DFT results

| Formula | Space group | Functional | Intraband plasma frequency [eV] | rms electron group velocity at EF [×10⁵ m/s] | ρ0 × λ [×10⁻¹⁶ Ω m²] | min. plasma freq. [eV] | ħω_p (max) [eV] | Figure of merit ρλ along the optimal transport axis [×10⁻¹⁶ Ω m²] |
|---|---|---|---|---|---|---|---|---|
| KCd4Sb3 | R-3m | r2SCAN+rVV10 | 0.52 | 3.60 | 807 | 0.17 | 0.63 | 586 |